First-principles data

Ti10Si3Sb3 in P-62m by r2SCAN → real part of the dielectric function at 633 nm 1.2, imaginary part of the dielectric function at 633 nm 22
Ni8Zr in I4/mmm by r2SCAN → average volume per atom 11.6 A^3/atom